Formula	Symmetry	Method	Remark	Total magnetic moment [μB/formula unit]
Ce2O2S	P-3m1	DFT-r2SCAN	-	2.0
yttrium uranium nitride YUN$_3$	Pnma, no. 62	DFT-PBE	-	0.00
Ta-Co-Ga compound TaCo$_4$Ga$_3$	I4/mmm, no. 139	r2SCAN+rVV10	-	2.65
EuCo2As2	I4/mmm	DFT-PBEsol	-	8.19
Au3TaTe4	P-43m	DFT-PBEsol	-	0.00
scandium zirconium cobalt silicide Sc$_3$Zr$_5$Co$_4$Si$_8$	Pm, no. 6	DFT-r2SCAN	the magnetic order is undecided	2.66
silver uranium oxide Ag$_2$UO$_4$	Cmce, no. 64	DFT-r2SCAN	-	0.00
iron manganese oxide FeMnO$_3$	P2$_1$/m, no. 11	DFT-PBEsol	another spin order may be lower	7.0